{"formula": "Sr2CaTe3", "sg": "Immm", "xc": "HSE06", "calculated minimum direct band gap [eV]": 3.04, "calculated E_gap with SO coupling [eV]": 2.08, "calculated minimum direct band gap with spin-orbit coupling [eV]": 2.82}
{"formula": "DyNd₂Tl₃Se₆", "sg": "C2/m, #12", "xc": "HSE06", "remark": "4f levels left out", "calculated minimum direct band gap [eV]": 2.25, "calculated E_gap with SO coupling [eV]": 1.62, "calculated minimum direct band gap with spin-orbit coupling [eV]": 2.09}